Simulation summary

compound & space group & functional & result \\
\hline
Bi$_{2}$MnInO$_{6}$ & P1 & r²SCAN+U shifted to the HSE06 gap & theoretical onset energy in excess of the band gap E$_{g}$ 0.18 eV; photon energy at which the direct absorption coefficient reaches 10 μm⁻¹ 4.14 eV; absorption coefficient at 589 nm from direct transitions 0.00 per μm; theoretical maximum power conversion efficiency of a 0.5 μm thick solar cell from direct absorption 8.1 % \\
YFeCrO$_{5}$ & P2$_{1}$/c & r²SCAN+U & modulus of elasticity in shear 82.2 GPa; Young's modulus 214 GPa; Poisson's ratio 0.30; mass density 5.15 g/cm³; bulk modulus (K) 174 GPa; universal elastic anisotropy index 0.32 \\